CoC2O4·4H2O in P-1
functional: r2SCAN+U+rVV10
maximum spin moment within an atomic sphere: 2.62 μ_B

amorphous BN:H (57 at.% B, 38 at.% N and 5 at.% H, 3.420 g/cc)
functional: r2SCAN+rVV10
remark: a learned potential made the glass; the glass is under strong stress
pressure (p): 44.8 GPa

B5 Ba1 F3 O7 in Cmc2<sub>1</sub>, no. 36
functional: r2SCAN meta-GGA
C<sub>44</sub>: 7.1 GPa
C<sub>55</sub>: 89.5 GPa
C<sub>66</sub>: 5.6 GPa

Ge1 S2 Te1 Y4 in P2/m, no. 10
functional: HSE06 hybrid DFT
calculated E<sub>g</sub> (with SOC): 0.00 eV

Ba1 N8 O1 Si6 in Imm2, no. 44
functional: r2SCAN meta-GGA
electron Fröhlich parameter α<sub>e</sub>: 3.00
electron-polaron binding energy E<sub>b</sub>: 168 meV
polaron-renormalized electron effective mass: 1.9 m0
α<sub>h</sub>: 4.53
polaron binding energy E<sub>p</sub> (holes): 262 meV
averaged LO-phonon energy E<sub>LO</sub>: 54 meV

Ba2 Ca1 F12 Mg3 in R-3m, no. 166
functional: r2SCAN meta-GGA
E<sub>f</sub>: -3.94 eV atom⁻¹

hexagonal Ti<sub>2</sub>AlC (0001) on monoclinic Pt<sub>5</sub>Se<sub>4</sub> (10-2), fit 3
functional: r2SCAN+rVV10
interface separation energy: 3.58 J m⁻²
closest atomic contact across the interface: 2.43 Å
work function difference (Ti<sub>2</sub>AlC minus Pt<sub>5</sub>Se<sub>4</sub>): -0.473 eV

N4 Sc1 Ti3 in Pm-3m, no. 221
functional: r2SCAN+rVV10
modulus of elasticity in shear: 198 GPa
Young's modulus: 480 GPa

Co30 P19 Tm6 in P-6, no. 174
functional: r2SCAN meta-GGA
Tm 5d orbital occupancy per atom: 2.5
Co 3d orbital occupancy per atom: 7.9
occupied Co 3d band centre relative to E<sub>F</sub>: -2.24 eV
P 3p orbital occupancy per atom: 3.7
occupied P 3p band centre relative to E<sub>F</sub>: -5.44 eV

F9 Rb3 Sr1 Zn2 in P-3m1, no. 164
functional: r2SCAN meta-GGA
average QTAIM atomic volume of Rb: 24.1 Å³
average QTAIM atomic volume of Sr: 15.9 Å³
average QTAIM atomic volume of Zn: 8.6 Å³
average QTAIM atomic volume of F: 14.8 Å³

Cl1 K4 Np1 O10 S2 in P2/c, no. 13
functional: r2SCAN+U
convex hull distance ΔE<sub>hull</sub>: 0.0 meV per atom
volumetric mass density: 3.40 g/cm³

trirutile-type Li<sub>2</sub>MoF<sub>6</sub>
functional: r2SCAN+U
μ<sub>0M</sub>: 0.23 T

Ca1 In3 Pt2 in Pn-3m, no. 224
functional: r2SCAN meta-GGA
density of states at the Fermi level with spin-orbit coupling: 0.57 per eV per atom

orthorhombic SrCaGe (100) on B1 magnesium oxide (100)
functional: r2SCAN+rVV10
interface separation energy: 0.42 J m⁻²
closest atomic contact across the interface: 2.65 Å
interface dipole: 0.58 eV

Al1 Ba2 Bi1 Se5 in Cmc2<sub>1</sub>, no. 36
functional: r2SCAN+rVV10
modulus of elasticity in shear: 20.5 GPa
Young's modulus: 52.8 GPa
Poisson's ratio: 0.29
volumetric mass density: 5.64 g/cm³
bulk modulus −V(∂P/∂V): 40.6 GPa
A<sub>U</sub>: 0.89

Cr1 Cs2 F4 in I4/mmm, no. 139
functional: r2SCAN+rVV10
remark: not the ground state; doubtful
hole effective mass (harmonic mean over directions): 4.167 m0